Calculated properties

formula	space group	theory	result
Cs2HgZn3F12	C2/m	r2SCAN	volume of the conventional unit cell 586.1 Å³; number of formula units Z 2; volume per atom 16.28 Å³
monoclinic SSeZr	#5	LDA	volume of the conventional unit cell (Z = 8) 552.5 Å³
Rb5Ce2GdS8	C2/m	r²SCAN+rVV10	volume of the conventional unit cell 2818 Å³; number of atoms in the cell 96
rhombohedral Cu$_{2}$I$_{6}$Te	#148	r²SCAN+D3(BJ)	volume of the conventional unit cell (hexagonal axes) 951.9 Å³; number of atoms in the cell 27; volume per atom 35.26 Å³
tetragonal CdOPb$_{2}$	#139	r²SCAN+rVV10	volume of the conventional unit cell (40 atoms) 862.4 Å³
Y2ZrAs3	I4/mmm	LDA	volume of the conventional unit cell 259.6 Å³; number of atoms in the cell 12; volume per atom 21.63 Å³
TmSc3O6	Ia-3	r2SCAN	volume of the conventional unit cell (80 atoms) 992.8 Å³; volume per atom 12.41 Å³
orthorhombic NO$_{2}$SrV	#46	HSE06	volume of the conventional unit cell 240.9 Å³; number of atoms in the cell 20